Calculations on Ru (R-3m, rhombohedral) with r²SCAN yield a mean Bader charge (Ru) of 0.00 e. Calculations on F-43m BeTe (110) on Pmc21 AlGaN2 (100) [wurtzite (11-20)] with r²SCAN+rVV10 yield a work of separation of 0.947 J/m², a shortest distance across of 1.63 Å and an interface dipole of 0.283 eV. Calculations on Te vacancy in LaYTe3 (Cmcm) (site 8f at 0 0.35 0.56) with r²SCAN+rVV10 with HSE06 band edges (remark: further charges may be stable) yield a transition level above valence band (+2/+1) of 0.48 eV, a transition level below conduction band (+2/+1) of 0.09 eV, a transition level above valence band (+1/0) of 0.55 eV and a transition level below conduction band (+1/0) of 0.02 eV. Calculations on RbCN (Pmmn) with PET-OMat-S (machine-learned potential) yield a lowest optical phonon at the zone centre (negative if imaginary) of 42.28 cm⁻¹. Calculations on MgSc2HfN4 (P2/m, monoclinic) with r²SCAN yield a lowest optical phonon at the zone centre (negative if imaginary) of 128.1 cm⁻¹. Calculations on LiMgInO3 (Imm2, orthorhombic) with r²SCAN yield a shear modulus of 88 GPa and a Young's modulus of 218 GPa. Calculations on electrons in CdS (R3m) with HSE06 with spin–orbit coupling yield a highest power factor over relaxation time (300 K) of 1.7 ×10¹⁰ W/(m K² s), a highest power factor over relaxation time (600 K) of 4.6 ×10¹⁰ W/(m K² s) and a highest power factor over relaxation time (900 K) of 8.5 ×10¹⁰ W/(m K² s). With r²SCAN, we obtain for TiFeB3 (Cmcm, orthorhombic) an elastic constant (C44) of 230 GPa, an elastic constant (C55) of 229 GPa and an elastic constant (C66) of 219 GPa.